DFT results

| Crystal | Symmetry | Theory | Remark | Result |
|---|---|---|---|---|
| Y3Sc2Ga2N7 | I4/mmm | HSE12s | - | cell volume V (Z = 2) 345.4 Å³; volume per atom 12.34 Å³ |
| Be3CdS4 | P-43m | PET-OMat-S (machine-learned potential) | - | unit cell volume 136.9 Å³; number of atoms in the cell 8 |
| vanadium pentafluoride | #85 | rVV10 | doubtful: two programs disagree under rVV10 | volume of the unit cell 163.8 Å³; number of atoms in the cell 12 |
| CuMoZrHf | #99 | SevenNet-0 (machine-learned potential) | doubtful: it relaxed to a cell whose proportions differ from the given one's by over 8% | volume of the conventional unit cell 72.77 Å³; number of formula units Z 1 |
| Al₆AuPdBa₂ | #166 | DFT-r2SCAN | - | unit-cell volume (hexagonal axes) 696.3 Å³; number of atoms in the cell 30; volume per atom 23.21 Å³ |
| roquesite (copper indium sulfide) | - | SOGGA | - | cell volume (Z = 4) 328.3 Å³ |
| Al₃In₃Au₂Co₂ | #6 | PET-OMat-S (machine-learned potential) | - | cell volume 180.7 Å³; number of formula units Z 1 |
| Al2HfS5 | I41/amd | r2SCAN+rVV10 | - | cell volume 2569 Å³; number of atoms in the cell 128 |
| Pd₂La₂S₅ | #12 | r2SCAN+rVV10 | - | unit-cell volume 802.8 Å³; number of formula units Z 4 |
| Ta₄CdCa₃O₁₄ | #166 | DFT-r2SCAN | - | cell volume (hexagonal axes, Z = 3) 850.1 Å³; volume per atom 12.88 Å³ |
| AlIn₄Sb₃P₂ | #8 | DFT (LDA) | - | unit cell volume 577.8 Å³; number of formula units Z 2; volume per atom 28.89 Å³ |
| GaLa₃Te₂ | #70 | r2SCAN+rVV10 | - | volume of the unit cell 3184 Å³; number of atoms in the cell 96; volume per atom 33.17 Å³ |
| AuHf₃ | #123 | DFT-PBEsol | - | unit cell volume (Z = 1) 80.11 Å³ |
| K6Be4O(CO3)6 | R-3 | DFT-r2SCAN | - | cell volume V (hexagonal axes, Z = 6) 2965 Å³ |
| BeLiP | #129 | DFT-r2SCAN | - | unit cell volume 78.03 Å³; number of formula units Z 2 |
| In₂SrI₈ | #12 | optB86b-vdW | - | unit cell volume 983.8 Å³; number of atoms in the cell 22; volume per atom 44.72 Å³ |